DFT results

compound, space group, theory, remark, result
Tb4Sb3, I-43d, r2SCAN+rVV10, 4f levels left out, hull distance 31 meV atom⁻¹; density of states at the Fermi energy 0.92 per eV per atom; unenhanced Sommerfeld coefficient γ 15.26 mJ/(mol K²); mass density 8.65 g cm⁻³; spin-orbit-corrected formation energy per atom -1.221 eV atom⁻¹
Se₆Ti₃Zr, R3̄, r²SCAN, -, hull distance 35 meV atom⁻¹; cohesive energy 4.88 eV atom⁻¹; density of states at the Fermi energy 0.43 per eV per atom; unenhanced Sommerfeld coefficient γ 10.1 mJ/(mol K²); mass density 5.38 g cm⁻³
GaPd₆, R3̄m, r²SCAN, -, hull distance 69 meV atom⁻¹; cohesive energy 4.15 eV atom⁻¹; density of states at the Fermi energy 0.89 per eV per atom; unenhanced Sommerfeld coefficient γ 14.70 mJ/(mol K²); mass density 11.3 g cm⁻³
Ga₆RhSr, P4/mmm, r²SCAN, -, hull distance 18 meV atom⁻¹; cohesive energy 3.53 eV atom⁻¹; density of states at the Fermi energy 0.33 per eV per atom; unenhanced Sommerfeld coefficient γ 6.16 mJ/(mol K²); mass density 6.62 g cm⁻³
Na2TaVSe4, P-6m2, r²SCAN, -, hull distance 49 meV atom⁻¹; cohesive energy 4.20 eV atom⁻¹; density of states at the Fermi energy 0.17 per eV per atom; unenhanced Sommerfeld coefficient γ 3.28 mJ/(mol K²); mass density 6.10 g cm⁻³; spin-orbit-corrected formation energy per atom -1.085 eV atom⁻¹
Au₃In₅Sc₂, Cmc2₁, r²SCAN, -, hull distance 71 meV atom⁻¹; cohesive energy 3.51 eV atom⁻¹; density of states at the Fermi energy 0.32 per eV per atom; unenhanced Sommerfeld coefficient γ 7.5 mJ/(mol K²); mass density 9.64 g cm⁻³; spin-orbit-corrected formation energy per atom -0.500 eV atom⁻¹
BiGePd₅, P4/mmm, r²SCAN, -, hull distance 0.0 meV atom⁻¹; cohesive energy 4.18 eV atom⁻¹; density of states at the Fermi energy 0.39 per eV per atom; unenhanced Sommerfeld coefficient γ 6.44 mJ/(mol K²); mass density 11.47 g cm⁻³; spin-orbit-corrected formation energy per atom -0.335 eV atom⁻¹
GdGe₂Pt₂, P4/nmm, r²SCAN, -, hull distance 15 meV atom⁻¹; cohesive energy 5.56 eV atom⁻¹; density of states at the Fermi energy 0.48 per eV per atom; unenhanced Sommerfeld coefficient γ 5.65 mJ/(mol K²); mass density 12.37 g cm⁻³; spin-orbit-corrected formation energy per atom -0.918 eV atom⁻¹
AlC₂Mn₂Ti, P6₃/mmc, r²SCAN, -, hull distance 7 meV atom⁻¹; cohesive energy 5.45 eV atom⁻¹; density of states at the Fermi energy 0.42 per eV per atom; unenhanced Sommerfeld coefficient γ 5.88 mJ/(mol K²); mass density 5.28 g cm⁻³
YZr2Sn, Cmcm, r²SCAN, -, hull distance 0.0 meV atom⁻¹; cohesive energy 5.23 eV atom⁻¹; density of states at the Fermi energy 0.48 per eV per atom; unenhanced Sommerfeld coefficient γ 4.48 mJ/(mol K²); mass density 6.29 g cm⁻³; spin-orbit-corrected formation energy per atom -0.544 eV atom⁻¹
Ba₂Mg₃Pt₂, C2/m, r²SCAN, -, hull distance 43 meV atom⁻¹; cohesive energy 3.57 eV atom⁻¹; density of states at the Fermi energy 0.45 per eV per atom; unenhanced Sommerfeld coefficient γ 7.42 mJ/(mol K²); mass density 6.58 g cm⁻³; spin-orbit-corrected formation energy per atom -0.606 eV atom⁻¹
Al₂Au₂Nd, P4/nmm, r²SCAN, 4f levels left out, hull distance 0.0 meV atom⁻¹; density of states at the Fermi energy 0.46 per eV per atom; unenhanced Sommerfeld coefficient γ 5.40 mJ/(mol K²); mass density 9.75 g cm⁻³; spin-orbit-corrected formation energy per atom -0.824 eV atom⁻¹